DFT results

Hf4Ti2SiGe3 (Amm2) (+1.2% uniaxial strain along [100]) was studied in SOGGA, where its D(E) averaged from about 0.2 eV below to about 0.2 eV above E_F equals 0.858 states/eV per atom, its strain energy equals 1.422 meV per atom and its stress along the uniaxial loading direction (positive for tension) equals 2.136 GPa.
Within mTASK, triclinic CaAg2PbSSe3 (P1, #1) is found to have a D(E) averaged from about 0.2 eV below to about 0.2 eV above E_F of 0.412 states/eV per atom.
Within HSE06, tetragonal Ta2Hf5 (I4/mmm, #139) is found to have a D(E) averaged from about 0.2 eV below to about 0.2 eV above E_F of 1.043 states/eV per atom.
tetragonal Au5Ag (P4/mmm, #123) was studied in PBEsol (remark: doubtful), where its D(E) averaged from about 0.2 eV below to about 0.2 eV above E_F equals 0.253 states/eV per atom.
trigonal ordered NbS0.5Se1.5 (P3m1, #156) was studied in r²SCAN-L, where its D(E) averaged from about 0.2 eV below to about 0.2 eV above E_F equals 0.974 states/eV per atom.
Within MS1, orthorhombic VCr2AlB4 (Pmmm, #47) is found to have a D(E) averaged from about 0.2 eV below to about 0.2 eV above E_F of 0.362 states/eV per atom.
hexagonal BaY (P63/mmc, #194) was studied in r2SCAN, where its D(E) averaged from about 0.2 eV below to about 0.2 eV above E_F equals 1.630 states/eV per atom, its direction-averaged Drude plasma frequency equals 2.872 eV, its unscreened plasma energy in the basal plane equals 2.994 eV, its ω_p ∥ c equals 2.611 eV, its direction-averaged ρλ equals 17.88 10⁻¹⁶ Ω m² and its in-plane ρλ product equals 16.74 10⁻¹⁶ Ω m².
tetragonal TiAu2Cu (P4mm, #99) was studied in PBEsol, where its D(E) averaged from about 0.2 eV below to about 0.2 eV above E_F equals 0.838 states/eV per atom, its mean carrier speed at the Fermi energy equals 2.308 10⁵ m/s, its degree of spin polarisation around E_F equals 23.70 %, its C11 equals 165.0 GPa, its C12 equals 165.8 GPa and its C13 equals 148.9 GPa.
ScPS2 (C2/c) was studied in HISS, where its D(E) averaged from about 0.2 eV below to about 0.2 eV above E_F equals 0.317 states/eV per atom.
Within OFR2, tetragonal Rh2NiInB (P4/mmm, #123) (remark: doubtful: the average over energy may be far from the value at the Fermi level itself, and can even change the other way) is found to have a D(E) averaged from about 0.2 eV below to about 0.2 eV above E_F of 0.217 states/eV per atom.
Within HSE06, the (11-20) surface plane of hexagonal Ti4C2GeSn (P-6m2, #187) (6.2 Å film) is found to have a D(E) averaged from about 0.2 eV below to about 0.2 eV above E_F of 0.392 states/eV per atom.
Within r2SCAN, BaCaMg (I4mm) (-1% biaxial strain in the (110) plane) is found to have a D(E) averaged from about 0.2 eV below to about 0.2 eV above E_F of 1.032 states/eV per atom, a mean carrier speed at the Fermi energy of 3.432 10⁵ m/s, a strain energy of 0.980 meV per atom and a mean in-plane stress σ_∥ (positive = tensile) of -0.420 GPa.
Within r²SCAN+SOC, orthorhombic MgPt2Ni (Cmmm, #65) is found to have a D(E) averaged from about 0.2 eV below to about 0.2 eV above E_F of 0.640 states/eV per atom, a largest local magnetic moment (spin contribution) of 0.829 μB and a magnitude of the largest atomic orbital magnetic moment of 0.035 μB.
Within HSE06, AlMoPt6 (P4/mmm) is found to have a D(E) averaged from about 0.2 eV below to about 0.2 eV above E_F of 0.530 states/eV per atom.
Within HSE06, rhombohedral LaLuS2 (R-3m, #166) is found to have a D(E) averaged from about 0.2 eV below to about 0.2 eV above E_F of 0.317 states/eV per atom and a mean carrier speed at the Fermi energy of 7.201 10⁵ m/s.
Within r2SCAN, tetragonal SrAgAl6 (P4/mmm, #123) is found to have a D(E) averaged from about 0.2 eV below to about 0.2 eV above E_F of 0.269 states/eV per atom.
Within r2SCAN, the (010) surface plane of orthorhombic Y2IrNi (Amm2, #38) (11.6 Å film) is found to have a D(E) averaged from about 0.2 eV below to about 0.2 eV above E_F of 0.661 states/eV per atom.
Within r²SCAN+rVV10, orthorhombic Ni5Al3 (Cmmm, #65) (+2% biaxial strain in the (100) plane) is found to have a D(E) averaged from about 0.2 eV below to about 0.2 eV above E_F of 0.512 states/eV per atom, a strain energy of 4.597 meV per atom and a mean in-plane stress σ_∥ (positive = tensile) of 2.384 GPa.
Within r2SCAN, hexagonal CaAuGe (P-6m2, #187) (on the lattice of BaAuGe) is found to have a D(E) averaged from about 0.2 eV below to about 0.2 eV above E_F of 0.453 states/eV per atom and a mean carrier speed at the Fermi energy of 6.761 10⁵ m/s.
Within vdW-DF-cx, the (100) surface of Ga5Al7 (C2/m) (13.1 Å film) (remark: doubtful) is found to have a D(E) averaged from about 0.2 eV below to about 0.2 eV above E_F of 0.355 states/eV per atom.
hexagonal Cr4ZnC2P (P-6m2, #187) was studied in r2SCAN, where its D(E) averaged from about 0.2 eV below to about 0.2 eV above E_F equals 0.686 states/eV per atom.
orthorhombic Pd3Au3In2 (Pmmm, #47) (-1% uniaxial strain along [001]) was studied in r2SCAN (remark: doubtful: the k-mesh, or the interpolation on it, may be too coarse), where its D(E) averaged from about 0.2 eV below to about 0.2 eV above E_F equals 0.363 states/eV per atom.
Within r2SCAN, tetragonal SrMgAu2Sn (I-4m2, #119) is found to have a D(E) averaged from about 0.2 eV below to about 0.2 eV above E_F of 0.503 states/eV per atom.
Within LAK, cubic YGa3 (Pm-3m, #221) (-2% biaxial strain in the (001) plane) is found to have a D(E) averaged from about 0.2 eV below to about 0.2 eV above E_F of 0.391 states/eV per atom and a mean carrier speed at the Fermi energy of 7.404 10⁵ m/s.